First-principles data

## Zr$_3$Rh$_2$AuAl$_3$ in P-62m
PET-MAD-S 1.6 (machine-learned potential) results
C$_{44}$: 90.07 GPa
Poisson's ratio (Hill): 0.313
polycrystalline longitudinal sound velocity: 5.346 km/s
polycrystalline transverse sound velocity: 2.791 km/s
elastic Debye temperature θ$_D$: 357.3 K

## SrNiCuAl in R3m
PET-OMat-S (machine-learned potential) results
C$_{44}$: 15.16 GPa
Poisson's ratio (Hill): 0.301
polycrystalline longitudinal sound velocity: 4.478 km/s
polycrystalline transverse sound velocity: 2.389 km/s
elastic Debye temperature θ$_D$: 289.8 K

## WNi3 in P63/mmc
MACE-MPA-0 (machine-learned potential) results
C$_{44}$: 73.40 GPa
Poisson's ratio (Hill): 0.318
polycrystalline longitudinal sound velocity: 5.183 km/s
polycrystalline transverse sound velocity: 2.679 km/s
elastic Debye temperature θ$_D$: 390.7 K

## Mg$_3$Sc$_4$Zr in P4/mmm
PET-OMat-S (machine-learned potential) results
C$_{44}$: 46.32 GPa
Poisson's ratio (Hill): 0.272
polycrystalline longitudinal sound velocity: 5.409 km/s
polycrystalline transverse sound velocity: 3.029 km/s
elastic Debye temperature θ$_D$: 349.7 K

## Ra2GeO4 in I4/mmm
PET-MAD-S 1.6 (machine-learned potential) results
C$_{44}$: 35.14 GPa
Poisson's ratio (Hill): 0.255
polycrystalline longitudinal sound velocity: 4.081 km/s
polycrystalline transverse sound velocity: 2.341 km/s
elastic Debye temperature θ$_D$: 307.0 K

## In$_5$GaP$_6$ in P31m
PET-MAD-S 1.6 (machine-learned potential) results
C$_{44}$: 28.22 GPa
Poisson's ratio (Hill): 0.284
calculated Vickers hardness (empirical relation): 5.110 GPa
polycrystalline longitudinal sound velocity: 4.914 km/s
polycrystalline transverse sound velocity: 2.700 km/s
elastic Debye temperature θ$_D$: 307.5 K

## CdHg$_4$S$_4$Se in R3m
PET-MAD-S 1.6 (machine-learned potential) results
C$_{44}$: 10.75 GPa
Poisson's ratio (Hill): 0.386
polycrystalline longitudinal sound velocity: 3.167 km/s
polycrystalline transverse sound velocity: 1.365 km/s
elastic Debye temperature θ$_D$: 153.6 K

## MgZn$_4$Se$_5$ in R3m
PET-OMAD-S+D3(BJ) (machine-learned potential) results
C$_{44}$: 18.73 GPa
Poisson's ratio (Hill): 0.335
polycrystalline longitudinal sound velocity: 4.320 km/s
polycrystalline transverse sound velocity: 2.154 km/s
elastic Debye temperature θ$_D$: 255.4 K